vdW-DF3-opt2 predicts that the tungsten silicide WSi in P4/nmm has a unit cell volume of 56.51 Å³ and a number of formula units Z of 2.
MACE-MPA-0 (machine-learned potential) gives intermetallic Co3Pd2Pt3 in P3m1 a unit cell volume of 113.4 Å³, a number of formula units Z of 1 and a volume per atom of 14.17 Å³.
PBEsol predicts that V2C in P-3m1 has a conventional cell volume of 31.71 Å³, a number of atoms in the cell of 3 and a volume per atom of 10.57 Å³.
r2SCAN+D3(BJ) predicts that MgGeO3 (magnesium metagermanate) in P2_1/m has a unit cell volume of 118.5 Å³, a number of atoms in the cell of 10 and a volume per atom of 11.85 Å³.